DFT results

monoclinic zinc tungstate (ZnWO₄) [C2/c, no. 15] by r2SCAN+rVV10 shifted to the HSE06 gap -> n∞ 2.12, optical permittivity ε_opt 4.50, 589 nm refractive index 2.18, long-wavelength birefringence 0.235, birefringence Δn at 589 nm 0.259, Abbe coefficient 29; vs measured: ZnWO4 (P2/c): refractive index 2.19 (single crystal, at 633 nm)
Ba2AuP [Fm-3m] by DFT-PBEsol -> atomic volume 29 Å³/atom